Computed values

r²SCAN+U predicts that cesium chromium trichloride (space group I4/mcm, tetragonal) has a formation energy per atom of -1.77 eV per atom.

DFT-PBE predicts that infinite-layer SrFeO2 (space group P4/mmm) has a crystal density of 5.41 g/cm3, an energy above the convex hull of competing phases of 85 meV per atom, an atomization energy per atom of 5.12 eV per atom and a density of states at the Fermi level of 0.52 per eV per atom.

DFT-PBEsol predicts that indium (space group I4/mmm, tetragonal) (+1.5% biaxial strain in the (110) plane, other dimensions held) has a room-temperature resistivity of 9.1 micro-ohm cm. As measured, unstrained In (body-centred tetragonal, I4/mmm) has a resistivity of 8.37 μΩ cm (293 K).

r²SCAN+rVV10 predicts that Tl2TeBr2Cl4 (space group I4/m) has a crystal density of 5.26 g/cm3, an energy above the convex hull of competing phases of -1 meV per atom and an atomization energy per atom of 2.63 eV per atom.

DFT-HSE06 predicts that RbKTe<sub>2</sub> (space group Pmc2<sub>1</sub>, orthorhombic) has a calculated bandgap of 1.55 eV.

DFT-PBEsol predicts that MgRhH (space group P4/mmm, tetragonal) has a square-wire resistivity ρ (w = 8 nm, T = 300 K) of 7.9 micro-ohm cm.

r²SCAN+U gives Cs<sub>2</sub>Ra<sub>2</sub>V<sub>3</sub>F<sub>12</sub> (space group R-3, rhombohedral) a V/N of 17.5 Å³/atom.

r²SCAN, of the electrons alone, at long wavelengths gives Pb<sub>2</sub>HgS<sub>2</sub>I<sub>2</sub> (space group C2/m, monoclinic) a birefringence δ of 0.114 and a refr. index of 2.659.

DFT-PBEsol gives ZnO (space group F-43m) a B<sub>0</sub> of 147 GPa. Experiment gives ZnO (P63mc) a bulk modulus of 139.9 GPa (ultrasonics).

r²SCAN, of the electrons alone, at long wavelengths predicts that Cs<sub>2</sub>Te<sub>3</sub> (space group Cmc2<sub>1</sub>, orthorhombic) has a birefringence δ of 1.215 and a refr. index of 2.737.

r²SCAN+rVV10 predicts that Cd3SnSe5 (space group C222) has a m<sub>h</sub>* along the heaviest direction of 1.07 m_e, an energy separation to the next band at the valence band maximum of 0.01 eV, a closest approach in energy of the next band to the lowest conduction band in the vicinity of the CBM of 0.99 eV, a smallest energy separation to the next band among states near the valence band maximum of 0.00 eV, a magnitude of the exchange splitting of the conduction band edge of 0.00 eV and an energy separation between the VBM and the opposite-spin valence band edge of 0.00 eV.

r²SCAN, for the best-conducting or the mean polarisation gives MgNiB (space group Pnma, orthorhombic) (remark: above a zero of ε1 at 2.99 eV that is too damped to count) a lowest plasmon energy for the most conductive or the average polarisation of 10.08 eV.